DFT results

## BiBO3 (space group P2/c)
r2SCAN meta-GGA results
volume of the unit cell (10 atoms): 129.7 Å³

## post-perovskite Fe2O3 (space group #63)
r2SCAN+U results
volume of the unit cell: 191.2 Å³
number of atoms in the cell: 20

## Ga2La3 (space group #139)
r2SCAN meta-GGA results
unit-cell volume: 284.0 Å³
number of atoms in the cell: 10
volume per atom: 28.40 Å³

## ferroelectric NNaO2
RPBE results
volume of the conventional unit cell (8 atoms): 123.2 Å³

## Ti8Si (space group P-3m1)
r2SCAN meta-GGA results
cell volume V (72 atoms): 1179 Å³

## HgMoO4 (space group C2/c)
r2SCAN+D3(BJ) results
unit cell volume (24 atoms): 325.5 Å³

## delta-CsI3Pb
MACE-MPA-0+D3(BJ) (machine-learned potential) results
unit-cell volume (Z = 4): 894.7 Å³
volume per atom: 44.74 Å³

## CoCuPt (space group #156)
PET-OMat-S (machine-learned potential) results
unit cell volume: 39.34 Å³
number of formula units Z: 1
volume per atom: 13.11 Å³

## W4Mo (space group Fmmm)
EAM (force field) results
cell volume V: 316.9 Å³
number of formula units Z: 4

## B3NO11Si4 (space group #174)
r2SCAN meta-GGA results
unit cell volume (Z = 1): 234.1 Å³
volume per atom: 12.32 Å³

## ε-In2S3
r2SCAN meta-GGA results
cell volume (hexagonal axes, Z = 6): 669.1 Å³

## Pb2CdSnTe4 (space group R3m)
r2SCAN meta-GGA results
unit cell volume (hexagonal axes, 24 atoms): 779.9 Å³
volume per atom: 32.50 Å³